LuNiP (P6<sub>3</sub>/mmc) / r2SCAN meta-GGA / unit cell volume: 190.4 Å³ / number of formula units Z: 4
FeMnNi<sub>6</sub> (P4/mmm) / PET-OMat-S (machine-learned potential) / volume of the unit cell: 89.21 Å³ / number of atoms in the cell: 8
Pt₆FeCr (P4/mmm) / MACE-MPA-0 (machine-learned potential) / volume of the conventional unit cell (Z = 1): 120.2 Å³
hexagonal La2O3 (P-3m1) / r2SCAN meta-GGA / unit cell volume: 82.15 Å³ / number of atoms in the cell: 5
AlNaTe<sub>2</sub> (I-42d) / r2SCAN+rVV10 / volume of the conventional unit cell (16 atoms): 527.2 Å³
Ca<sub>3</sub>F<sub>12</sub>Tl<sub>4</sub> (R-3m) / r2SCAN meta-GGA / unit cell volume (hexagonal axes): 1046 Å³ / number of formula units Z: 3 / volume per atom: 18.35 Å³
Heusler GeLiPd<sub>2</sub> / PET-MAD-S 1.6 (machine-learned potential) / volume of the unit cell (Z = 4): 219.0 Å³
hafnium mononitride (HfN) (I4/mmm) / SevenNet-l3i5 (machine-learned potential) / volume of the unit cell (Z = 2): 46.70 Å³ / volume per atom: 11.67 Å³
Hf2PdSi2 (Immm) / PET-OMat-S (machine-learned potential) / unit-cell volume: 167.1 Å³ / number of atoms in the cell: 10
Al<sub>2</sub>B<sub>2</sub>Ru<sub>3</sub> (Cmmm) / r2SCAN+SOC / volume of the conventional unit cell: 155.7 Å³ / number of formula units Z: 2
Hf<sub>3</sub>Rh<sub>2</sub>Ti (P4/mmm) / rev-vdW-DF2 / volume of the conventional unit cell: 106.3 Å³ / number of formula units Z: 1
Zn5CdSe6 (P31m) / DFT (PBEsol) / cell volume V (12 atoms): 278.8 Å³ / volume per atom: 23.23 Å³
HfZrAg2Cu2Al2 (P-4m2) / WC / volume of the conventional unit cell: 128.6 Å³ / number of formula units Z: 1 / volume per atom: 16.07 Å³
InSbTe<sub>2</sub> (I4/mcm) / PET-MAD-S 1.6 (machine-learned potential) / conventional cell volume (Z = 4): 541.0 Å³ / volume per atom: 33.81 Å³
CsMgSc23Hf6Se32S16 (P2/m) / r2SCAN+rVV10 / cell volume: 2056 Å³ / number of atoms in the cell: 79
SeTeW (Cmc2<sub>1</sub>) / rev-vdW-DF2 / unit-cell volume (12 atoms): 274.4 Å³